NiZn₂TeO₆ (space group C2/c) by r2SCAN+U => conventional cell volume (Z = 4) 434.0 Å³
Na2PtAs2 (space group Cmcm) by r2SCAN+rVV10 => conventional cell volume 438.6 Å³, number of formula units Z 4